Calculated properties

When HgCd<sub>3</sub>Te<sub>4</sub> [Pm-3m] is calculated with SevenNet-0 (machine-learned potential), the volume is 29.2 Å³/atom.
We ran r²SCAN on TlAgGeF<sub>6</sub> [P312] (-3% biaxial strain in the (0001) plane) (remark: without LO-TO splitting) and found that its highest Γ-point phonon frequency is 603 cm^-1.
When KNa2TlBr2Cl2 [P2/m] is calculated with r²SCAN, the E<sub>form</sub> is -1.79 eV/atom.
When Rb3LiSi4 [Pnma] is calculated with r²SCAN, the E<sub>form</sub> is -0.17 eV/atom.
We ran r2SCAN+rVV10 on hexagonal MoTe<sub>2</sub>(0001) covered by tetragonal YSi<sub>2</sub>(103) and found that its closest atomic contact across the interface is 3.01 Å and its interfacial dipole is 0.07 eV.
When BiYTl<sub>2</sub>S<sub>4</sub> [P2/m] (on the lattice of K2YBiS4) is calculated with PBEsol, the Debye characteristic temperature from elastic data is 221.5 K.
When PbSb2Te4 [R-3m] is calculated with HSE06, the computed minimum direct band gap is 0.61 eV, the computed band-gap energy (incl. SOC) is 0.09 eV and the computed SOC-corrected minimum direct gap is 0.09 eV.
When Pd<sub>2</sub>Ni<sub>2</sub>Ti<sub>2</sub>ZrAs<sub>4</sub> [Pm] is calculated with r²SCAN, the d<sub>NN</sub>(Ni–As) is 2.30 Å, the d<sub>NN</sub>(Pd–As) is 2.47 Å, the d<sub>NN</sub>(Ti–As) is 2.61 Å and the d<sub>NN</sub>(Zr–As) is 2.66 Å.
When Nb5Al3 [I4/mcm] is calculated with r²SCAN, the ħω_p (intraband, unscreened) is 2.77 eV, the minimum Drude plasma frequency over polarization directions is 2.19 eV, the energy of the lowest plasmon mode is 19.03 eV, the percentage of solar radiation absorbed by an opaque slab is 41 %, the visible light transmittance of a 10 nm film is 18 % and the width of the hyperbolic region is 0.00 eV.
We ran r²SCAN on In<sub>3</sub>Pd<sub>12</sub>Nb [P4/mmm] and found that its reflectance at a wavelength of 450 nm is 58 %, its reflectance at a wavelength of 550 nm is 66 %, its reflectance at a wavelength of 633 nm is 67 % and its reflectance at a wavelength of 650 nm is 67 %.
We ran r2SCAN with HSE06 band edges on the Li vacancy in Li<sub>2</sub>GeO<sub>3</sub> [Cmc2<sub>1</sub>] (remark: further charges may be stable) and found that its emission linewidth at room temperature for electron capture by the 0 charge state is 0.71 eV.
We ran r2SCAN+rVV10 on Fm-3m AcH2(111) on P21/c Ba2Bi2O5(10-1) (remark: this method failed a lab check: work of separation) and found that its work of interfacial separation is 2.37 J/m2.